LiN3 (R-3m) by DFT-LDA -> lowest zone-centre optic mode frequency (negative when imaginary) 118.3 cm-1
post-perovskite MgGeO3 (Cmcm), +2.25% uniaxial strain along [010] by r2SCAN+D3(BJ)-ATM -> lowest zone-centre optic mode frequency (negative when imaginary) 123.4 cm-1, mean clamped-ion dielectric constant 3.647, mean long-wavelength refractive index 1.910 [expt.: unstrained MgGeO3 (phase not stated): refractive index = 1.755 (at 589 nm, middle principal value)]
Zn2GaTaN4 (Pmn21) by r²SCAN -> shear modulus of elasticity 72.4 GPa, Young's modulus 191 GPa, lateral contraction ratio ν 0.32, volumetric mass density 7.43 g/cm3, bulk modulus 172 GPa, universal anisotropy 0.05
orthorhombic aluminum tetraoxycarbide (Cmc21, orthorhombic), biaxially strained by -0.5% in the (001) plane by r2SCAN+D3(BJ)-ATM -> lowest zone-centre optic mode frequency (negative when imaginary) 157.1 cm-1, mean clamped-ion dielectric constant 3.138, mean long-wavelength refractive index 1.772 [expt.: unstrained Al4CO4 (orthorhombic): refractive index = 1.985 (at 589 nm, least principal value)]
monoclinic WP3O9 (Cc, monoclinic), evaluated at temperature T = 300 K by r2SCAN+U -> lattice thermal conductivity at a grain size of 100 nm 0.91 W/(m K), heat capacity at constant volume (Cv) 1.95 MJ/(m³ K)
V2Fe3Pt4 (C2/m) by r²SCAN -> elastic stiffness constant C44 145 GPa, elastic stiffness constant C55 80.4 GPa, elastic stiffness constant C66 132 GPa, elastic stiffness constant C15 21.8 GPa, elastic stiffness constant C25 11.7 GPa, elastic stiffness constant C35 -37.6 GPa
monoclinic Cu2HfS3 (P21/m, monoclinic), hole carriers by r2SCAN+SOC (remark: The undoped crystal's own electrons and holes change the coefficient by 10 μV/K or more up to 10¹⁸ per cm³ at 600 K and up to 10¹⁹ at 900 K, and the second set's often at heavier doping and lower temperature too. Those values hang on the gap, and on giving electrons and holes the same relaxation time. r2SCAN usually makes a gap too narrow) -> thermoelectric power (TEP) at 900 K with doping of 1e+18 per cubic centimetre 74 μV K⁻¹, thermoelectric power (TEP) at 900 K with doping of 1e+19 per cubic centimetre 382 μV K⁻¹, thermoelectric power (TEP) at 900 K with doping of 1e+20 per cubic centimetre 292 μV K⁻¹, thermoelectric power (TEP) at 900 K with doping of 1e+21 per cubic centimetre 142 μV K⁻¹
antifluorite potassium hexachloroplatinate, K interstitial, in equilibrium with the host's decomposition products by r2SCAN+rVV10 with HSE06 band edges (remark: further charges may be stable) -> formation energy E_f of the defect with charge +1 for a Fermi level at the top of the valence band -0.17 eV, formation energy E_f of the defect with charge 0 for a Fermi level at the top of the valence band 2.03 eV
6H-perovskite Ba3LaRu2O9 by r²SCAN -> magnetic moment 0.00 Bohr magnetons per atom
trigonal K2Ba3Ta2W2O15 (P-3m1, trigonal), temperature: 300 by Boltzmann equation in r2SCAN -> average lattice thermal conductivity at 300 K from the Boltzmann transport equation with r2SCAN 2.36 W/(m K), lattice thermal conductivity along the least conductive direction at 300 K (r2SCAN) 0.99 W/(m K), ratio of the largest to the smallest principal lattice thermal conductivity at 300 K calculated with r2SCAN 3.1, average frequency-normalised phonon broadening at 300 K at the r2SCAN level 2.4 %, Wigner coherence term as a fraction of the total lattice thermal conductivity at 300 K (r2SCAN, Boltzmann transport) 17.93 %
(01-12) rhombohedral Ag6SbF12 surface (R-3, rhombohedral) by r²SCAN -> WF 6.34 eV
(100) cubic silver thioarsenate surface (P-43n, cubic), top layer a half-occupied layer of Ag, then 2 S, from the bulk band edges by r²SCAN -> surface ionization potential 5.47 eV
Sr2ZnN2 (I4/mmm), electrons by r2SCAN+SOC (remark: The undoped crystal's own electrons and holes change the coefficient by 10 μV/K or more up to 10¹⁸ per cm³ at 900 K, and the second set's often at heavier doping and lower temperature too. Those values hang on the gap, and on giving electrons and holes the same relaxation time. r2SCAN usually makes a gap too narrow. HSE06 gives these bands a gap of 1.64 eV) -> thermoelectric power (TEP) at 900 K with doping of 1e+18 per cubic centimetre -680 μV K⁻¹, thermoelectric power (TEP) at 900 K with doping of 1e+19 per cubic centimetre -541 μV K⁻¹, thermoelectric power (TEP) at 900 K with doping of 1e+20 per cubic centimetre -353 μV K⁻¹, thermoelectric power (TEP) at 900 K with doping of 1e+21 per cubic centimetre -196 μV K⁻¹
tetragonal Gd2CoZnAs2O2 (P-4m2, tetragonal) by HSE -> computed energy gap 1.10 eV
monoclinic CuVO(SeO3)2 (P21/c, monoclinic) by r2SCAN+rVV10 -> average frequency weighted by the Cu partial VDOS 192 cm-1, average frequency weighted by the V partial VDOS 328 cm-1, average frequency weighted by the Se partial VDOS 259 cm-1, average frequency weighted by the O partial VDOS 443 cm-1
tetragonal VMoRh (P4/nmm, tetragonal) by r²SCAN -> ε2 at 3 eV excluding the intraband (Drude) term 26, ε2 at 5 eV excluding the intraband (Drude) term 14